Calculated properties

r2SCAN predicts that HfIr4Sb4Zr3 (P-42m, tetragonal) has a formation energy of -0.8 eV/atom.

r2SCAN predicts that IrNi2Si4 (R-3m, rhombohedral) has a formation energy of -0.4 eV/atom.

r²SCAN+rVV10 predicts that BeCu2GeSe4 (Pmn2_1, orthorhombic) has a formation energy of -0.4 eV/atom.

r2SCAN predicts that N2Sc2Sn2Ta (P-6m2, hexagonal) has a formation energy of -1.1 eV/atom.

HSE06+D3 predicts that Cs2In2(Te4O10)(TeO3)2 (P-1) has a formation energy of -1.3 eV/atom.

r2SCAN gives InMn2Pd9 (P4/mmm, tetragonal) a formation energy of -0.4 eV/atom.

PBEsol predicts that LiInO2 (I41/amd) has a formation energy of -1.8 eV/atom.

r²SCAN+U predicts that F6MnTi (R-3, rhombohedral) has a formation energy of -3.4 eV/atom.